DFT results

compound; space group; theory; result
MnP-type palladium monogermanide; Pnma; DFT (PBEsol); "unit cell volume 126.5 Å³; number of atoms in the cell 8"
GeBi2Te4; R-3m; DFT-LDA; "conventional cell volume (hexagonal axes, Z = 3) 645.3 Å³; volume per atom 30.73 Å³"
SrNi2As; R-3m; DFT (PBEsol); unit cell volume (hexagonal axes, 12 atoms) 219.4 Å³
WS2O; P6/mmm; r2SCAN meta-GGA; "unit cell volume (12 atoms) 272.8 Å³; volume per atom 22.74 Å³"
ZnSnSiO5; P-1; r²SCAN+rVV10; "volume of the unit cell 712.3 Å³; number of atoms in the cell 64"
rock-salt tin monophosphide; -; AM05; unit cell volume (8 atoms) 171.1 Å³
MgCd3SeTe3; R3m; DFT (PBEsol); cell volume (hexagonal axes, 24 atoms) 772.5 Å³
PbSi2Ge3; P3m1; HSE06 hybrid DFT; unit cell volume (Z = 2) 292.2 Å³